Simulation summary

| compound | functional | remark | result |
|---|---|---|---|
| amorphous AsSbSe (atomic ratio As:Sb:Se = 26:40:34) | r2SCAN+rVV10 | a learned potential made the glass; this method failed its lab check; its conductivities tend to be low | thermal conductivity (Allen-Feldman, 100 K) 0.164 W/(m·K); thermal conductivity (Allen-Feldman, 150 K) 0.173 W/(m·K); thermal conductivity (Allen-Feldman, 200 K) 0.177 W/(m·K); thermal conductivity (Allen-Feldman, 250 K) 0.179 W/(m·K); thermal conductivity (Allen-Feldman, 400 K) 0.181 W/(m·K); thermal conductivity (Allen-Feldman, 500 K) 0.182 W/(m·K) |
| amorphous Si₂₂.₅Ca₁₆.₃O₆₁.₂ | r2SCAN+rVV10 | a learned potential made the glass; this method failed its lab check; its conductivities tend to be low | thermal conductivity (Allen-Feldman, 600 K) 0.973 W/(m·K) |
| amorphous Zr₂₄La₅.₅Si₄.₈O₆₅.₈ | r2SCAN+rVV10 | a learned potential made the glass; this method failed its lab check; its conductivities tend to be low | thermal conductivity (Allen-Feldman, 100 K) 0.442 W/(m·K); thermal conductivity (Allen-Feldman, 150 K) 0.617 W/(m·K); thermal conductivity (Allen-Feldman, 200 K) 0.740 W/(m·K); thermal conductivity (Allen-Feldman, 250 K) 0.825 W/(m·K); thermal conductivity (Allen-Feldman, 400 K) 0.958 W/(m·K); thermal conductivity (Allen-Feldman, 500 K) 0.999 W/(m·K) |
| amorphous Ge30Ga15Se55 | r2SCAN+rVV10 | a learned potential made the glass; this method failed its lab check; its conductivities tend to be low | thermal conductivity (Allen-Feldman, 600 K) 0.204 W/(m·K) |
| amorphous Al–Si–O–N (24.5 at.% Al, 17.7 at.% Si, 28.9 at.% O and 28.9 at.% N) | r2SCAN+rVV10 | a learned potential made the glass; this method failed its lab check; its conductivities tend to be low | thermal conductivity (Allen-Feldman, 100 K) 0.509 W/(m·K); thermal conductivity (Allen-Feldman, 150 K) 0.811 W/(m·K); thermal conductivity (Allen-Feldman, 200 K) 1.04 W/(m·K); thermal conductivity (Allen-Feldman, 250 K) 1.21 W/(m·K); thermal conductivity (Allen-Feldman, 400 K) 1.51 W/(m·K); thermal conductivity (Allen-Feldman, 500 K) 1.61 W/(m·K) |
| amorphous Si78Zr22 oxynitride with 55% N | r2SCAN+rVV10 | a learned potential made the glass; this method failed its lab check; its conductivities tend to be low | thermal conductivity (Allen-Feldman, 600 K) 1.15 W/(m·K) |
| amorphous Ta₁₂.₂Zr₁₁.₉Hf₇.₂O₆₈.₇ | r2SCAN+rVV10 | a learned potential made the glass; this method failed its lab check; its conductivities tend to be low | thermal conductivity (Allen-Feldman, 600 K) 0.992 W/(m·K) |
| amorphous SbSeS (atomic ratio Sb:Se:S = 34:37:29) | r2SCAN+rVV10 | a learned potential made the glass; this method failed its lab check; its conductivities tend to be low | thermal conductivity (Allen-Feldman, 600 K) 0.174 W/(m·K) |
| amorphous In51Ge22Si14Zn13 oxide | r2SCAN+rVV10 | a learned potential made the glass; this method failed its lab check; its conductivities tend to be low | thermal conductivity (Allen-Feldman, 100 K) 0.386 W/(m·K); thermal conductivity (Allen-Feldman, 150 K) 0.494 W/(m·K); thermal conductivity (Allen-Feldman, 200 K) 0.564 W/(m·K); thermal conductivity (Allen-Feldman, 250 K) 0.611 W/(m·K); thermal conductivity (Allen-Feldman, 400 K) 0.685 W/(m·K); thermal conductivity (Allen-Feldman, 500 K) 0.708 W/(m·K) |
| amorphous Si71Zr23P6 oxide | r2SCAN+rVV10 | a learned potential made the glass; the cells have voids; this method failed its lab check; its conductivities tend to be low | thermal conductivity (Allen-Feldman, 100 K) 0.397 W/(m·K); thermal conductivity (Allen-Feldman, 150 K) 0.527 W/(m·K); thermal conductivity (Allen-Feldman, 200 K) 0.614 W/(m·K); thermal conductivity (Allen-Feldman, 250 K) 0.678 W/(m·K); thermal conductivity (Allen-Feldman, 400 K) 0.793 W/(m·K); thermal conductivity (Allen-Feldman, 500 K) 0.837 W/(m·K) |